Simulation summary

- tetragonal TaK₂SBr₅ (I4mm): HSE06 hybrid DFT cell volume V (18 atoms) 585.3 Å³
- monoclinic RhCo₃Mg₂Ca₄ (C2): GGA-PBEsol cell volume V 404.9 Å³, number of atoms in the cell 20
- Sc2PbSnO6 (R-3): GGA-PBEsol cell volume V (hexagonal axes, Z = 3) 420.8 Å³
- monoclinic PtSiO₃ (C2/m): rVV10 cell volume V (Z = 4) 248.8 Å³
- orthorhombic Nb₂RuTiO₈ (C222): GGA-PBEsol cell volume V 274.9 Å³, number of atoms in the cell 24
- Al4NAs2Sb (I-4): PET-OMAD-S (machine-learned potential) cell volume V 321.7 Å³, number of formula units Z 2, volume per atom 20.10 Å³
- tetragonal ZrNbSr₂O₆ (P4/mmm): GGA-PBEsol cell volume V (Z = 1) 135.5 Å³
- tetragonal Zn₃Hg₂S₄Se (I4̄m2): r2SCAN meta-GGA cell volume V 452.0 Å³, number of atoms in the cell 20